monoclinic LiSrGaAs2 (P2/m) was studied in r²SCAN, where its volume of the unit cell (10 atoms) equals 228.7 Å³ and its volume per atom equals 22.87 Å³. Within r²SCAN, Sc2Ni2Sn (Immm) is found to have a volume of the unit cell (Z = 2) of 171.1 Å³. Within Buckingham (force field), titanium(IV) oxide-B is found to have a volume of the unit cell (24 atoms) of 286.5 Å³. orthorhombic MnFe2Pt4Ni5 (Pmm2) was studied in LDA, where its volume of the unit cell (12 atoms) equals 144.8 Å³ and its volume per atom equals 12.06 Å³. monoclinic Li2WFe3O8 (Cc) was studied in PBE+U, where its volume of the unit cell equals 614.3 Å³ and its number of atoms in the cell equals 56. Within r²SCAN, Pd2BiTe3 (P-3m1) is found to have a volume of the unit cell (Z = 2) of 308.3 Å³. tetragonal UAu3Al4 (P4/mmm) was studied in r²SCAN, where its volume of the unit cell (8 atoms) equals 154.9 Å³ and its volume per atom equals 19.36 Å³. Within PBEsol, cubic BaSrZr2O6 (Fm-3m) is found to have a volume of the unit cell (40 atoms) of 574.4 Å³. rock-salt cadmium monoxide was studied in PBEsol, where its volume of the unit cell equals 104.3 Å³ and its number of atoms in the cell equals 8. MgCu4Sn-type LaMgNi4 was studied in PBE, where its volume of the unit cell equals 364.8 Å³ and its number of atoms in the cell equals 24. Within r2SCAN+U, triclinic MgMn2(PO4)2 (P-1) is found to have a volume of the unit cell (Z = 1) of 157.0 Å³. orthorhombic Ti3BeP2 (Pnma) was studied in r2SCAN+rVV10, where its volume of the unit cell (Z = 4) equals 314.9 Å³ and its volume per atom equals 13.12 Å³.